Calculated properties

compound	space group	system	functional	remark	result	experiment
Mn3TiTc2O9	Cc	-	r2SCAN+U	-	average volume per atom 10.9 Å³ per atom	-
AgBTeSe	I212121	-	DFT (PBEsol)	-	conduction-band effective mass 0.20 m_e	-
Sn4S6TeSe	Cm	-	rVV10	-	average volume per atom 25.8 Å³ per atom	-
La3Y2Au3	Immm	-	r2SCAN meta-GGA	-	elastic tensor component C44 20.3 GPa; elastic tensor component C55 18.0 GPa; elastic tensor component C66 27.1 GPa	-
Y3MgNi	P2_1/m	-	r2SCAN meta-GGA	-	Bader partial charge averaged over Y sites 0.92 e; Bader partial charge averaged over Mg sites -0.92 e; Bader partial charge averaged over Ni sites -1.85 e	-
amorphous Si51Al39Zr10 oxynitride with 39% N	-	-	r2SCAN meta-GGA	a learned potential made the glass	static dielectric constant ε_0 8.889	-
Zr6Hg6C5	P-3m1	-	r2SCAN meta-GGA	-	volumetric mass density 10.14 g cm⁻³; decomposition energy (negative if stable) 12 meV/atom; cohesive energy per atom 5.05 eV/atom; electronic density of states at the Fermi level N(E_F) 0.28 per eV per atom	-
InSbCl6	P3	-	r2SCAN+rVV10 shifted to the HSE06 gap	-	long-wavelength refractive index 2.01; electronic dielectric constant 4.05; index of refraction at 589 nm 2.09; Δn (long-wavelength limit) 0.057; birefringence at a wavelength of 589 nm 0.061; Abbe no. 17	-
CoNiZn2	P4/mmm	-	r2SCAN meta-GGA	-	density of states at the Fermi energy 0.38 per eV per atom	-
melt-quenched amorphous Hf12.5Al25O62.5	-	Ti atom occupying an Al site, mean over sites, Fermi level at the valence band's top, against ω-Ti and fcc Al	r2SCAN meta-GGA	the same calculation in HSE06 failed its lab check; a learned potential made the glass	defect formation energy E_f in the +1 charge state -2.18 eV; defect formation energy E_f in the 0 charge state 0.84 eV; defect formation energy E_f in the -1 charge state 5.00 eV	-
Rb3NiO3	Cmcm	-	r2SCAN+U	Some of its fitted couplings may be false, so none of these values can be relied on	Θ_CW 0.063 K	-
C4H9NO2Se	P-1	-1% uniaxial strain along [010]	DD-r2SCANH	-	calculated minimum direct energy gap 6.967 eV	-
monoclinic hafnium oxide	-	H in an interstitial position paired with a Sc atom occupying a Hf lattice site	PBE0	-	charge-state transition level (+/0) referenced to the VBM 0.71 eV; charge-state transition level (0/2-) referenced to the VBM 4.76 eV	-
Ba2ZrS4	P2_1/m	-	r2SCAN+rVV10 shifted to the HSE06 gap	-	long-wavelength refractive index 2.23; electronic dielectric constant 4.95; index of refraction at 589 nm 2.34; Δn (long-wavelength limit) 0.042; birefringence at a wavelength of 589 nm 0.044; Abbe no. 14	-
Nb3S2	I4/mmm	-	HSE12s	-	calculated electronic band gap 0.00 eV	-
Ba2AgAu2	P4/mbm	-	r2SCAN meta-GGA	-	Bader partial charge averaged over Ba sites 1.28 e; Bader partial charge averaged over Ag sites -0.54 e; Bader partial charge averaged over Au sites -1.02 e	-
Zr6Ni16Ge7	Fm-3m	-	r2SCAN meta-GGA	-	plasma energy ħω_p 1.99 eV; Fermi velocity v_F (rms) 1.90 ×10⁵ m/s; bulk resistivity × electron mean free path 26.3 ×10⁻¹⁶ Ω m²	-
Y2GaP	Cmcm	-	r2SCAN meta-GGA	-	volumetric mass density 4.90 g cm⁻³; decomposition energy (negative if stable) 12 meV/atom; cohesive energy per atom 4.92 eV/atom; electronic density of states at the Fermi level N(E_F) 0.41 per eV per atom	-
ZnSeO3	Pnma	S on O's site, site 8d at 0.19 0.08 0.37	DD-RSH-CAM	further charges may be stable	charge-state transition level (0/4-) referenced to the VBM 4.80 eV; charge-state transition level (0/4-) under the CBM 1.52 eV	-
hexagonal Laves phase MgCo2	-	j: 1.25, double counting: fixed, bands: r2scan, kelvin: 600	r2SCAN+DMFT at 600 K with J = 1.25 eV and a fixed double counting	-	change in resistivity ρ on lowering the assumed scattering rate from Γ to Γ/10 43 %; paramagnetic-state power factor at 600 K from dynamical mean-field theory 0.1 μW/(cm K²); κ_el (DMFT, PM phase, T = 600 K) 20.0 W/m-K	-
copper(I) tetracyanoborate	P-43m	+2.4% biaxial strain in the (111) plane	r2SCAN meta-GGA	-	static relative permittivity 3.3	-
rhombohedral Sb2Te3 (0001) grown on α-CaF2 (111)	-	-	r2SCAN+rVV10	-	interfacial work of separation 0.21 J m⁻²; shortest interatomic distance across the interface 3.26 angstrom; dipole potential step across the interface 0.09 eV	-
Ba2NiMnClF7	P2_1/m	-	r2SCAN+U	-	b-axis hole mass m_h,b 4.0 m_e	-
MgCo4(TeO3)4Cl2	C2/c	transition: Néel	HSE06 fit to orders	-	Curie-Weiss temperature from HSE06 energy mapping -16 K	-
Pd2Au6Sn	P42/mnm	-	r2SCAN meta-GGA	-	bare Drude plasma energy 5.40 eV; lowest bare plasma energy over all polarisations 4.80 eV; LSPR quality factor −ε′/ε″ (λ = 633 nm) 0.81; α_s (opaque sample) 30 %; visible light transmittance of a 10 nm film 37 %; hyperbolic window width 0.00 eV	-
tetragonal zircon bismuth vanadate	-	-1.6% biaxial strain in the (001) plane	r2SCAN meta-GGA	-	frequency of the lowest Γ-point optical mode (negative values denote imaginary frequencies) 43.96 cm-1; one-third of the trace of the high-frequency dielectric tensor 5.463; orientationally averaged refractive index in the long-wavelength limit 2.337; signed birefringence (n_ε − n_ω) 0.314	unstrained BiVO4 (phase not stated): refractive index = 2.45 (single crystal, at 670 nm, mean refractive index)
Ca2NpO5	C2/c	-	r2SCAN meta-GGA	-	formation energy -3.29 eV/atom	-
HfZrCS	P6_3mc	-	r2SCAN meta-GGA	-	reflectivity (450 nm) 40 %; reflectivity (550 nm) 46 %; reflectivity (633 nm) 50 %; reflectivity (650 nm) 53 %	-
CoBr2·4H2O	P2_1/c	-	r2SCAN+U+rVV10	-	energy separation between the spin-up and spin-down valence band maxima 0.01 eV; E_CBM(opposite spin) − E_CBM 0.99 eV	-
Bi2Al4O9	Pbam	-	r2SCAN meta-GGA	-	E above hull 0.0 meV/atom; cohesive energy per atom 5.63 eV/atom; volumetric mass density 6.21 g cm⁻³; formation energy per atom including spin-orbit coupling -2.602 eV/atom	density = 6220 kg/m³, or 6.22 g/cm³
melt-quenched amorphous Ge40Te37S23	-	-	r2SCAN+rVV10	a learned potential made the glass; its conductivities tend to be high	Cahill-Pohl minimum thermal conductivity at room temperature 0.32 W/m-K; high-temperature limit of the Cahill-Pohl minimum thermal conductivity 0.32 W/m-K; longitudinal sound speed c_L 2.60 km/s; transverse sound velocity 1.45 km/s	-
TmBi2O4Cl	P4/mmm	at 300 K	r2SCAN meta-GGA	-	50% quantile of the κ_L-weighted phonon frequency distribution for a 100 nm grain size 75 cm-1; 90% quantile of the κ_L-weighted phonon frequency distribution for a 100 nm grain size 335 cm-1	-